First-principles data

| compound | space group | theory | E_f [eV atom⁻¹] | experimental value |
|---|---|---|---|---|
| strontium palladium silicide SrPd5Si3 | Cmcm, #63 | DFT-LDA | -0.79 | - |
| SiGe | P-6m2 | BLYP | 0.05 | - |
| Cs9Cr5O12Cl12 | I4/m, #87 | r2SCAN+U | -1.84 | - |
| P4O9 (tetraphosphorus nonaoxide) | R3, #146 | GGA-PBE | -1.85 | - |
| Ti(SCN)2Cl2 | P-1, #2 | r2SCAN+D4 | -0.57 | - |
| tin antimonide Sn3Sb5 | P-3m1, #164 | r2SCAN meta-GGA | 0.05 | - |
| TaNI | Pmmn, #59 | r2SCAN+rVV10 | -0.94 | - |
| Al2SiO5 | Imm2, #44 | r2SCAN meta-GGA | -2.98 | Al2SiO5 (phase not stated): formation enthalpy = -619.5 kcal/mol (298 K) |
| SrGe2Br6 | R3, #146 | rev-vdW-DF2 | -1.07 | - |
| protactinium silicide Pa3Si | Pm-3m, #221 | GGA-PBE | -0.31 | - |
| defect chalcopyrite CdAl2Te4 | - | r2SCAN+rVV10 | -0.55 | - |
| Ca2NdMg4Ge4 | Immm | GGA-PBEsol | -0.56 | - |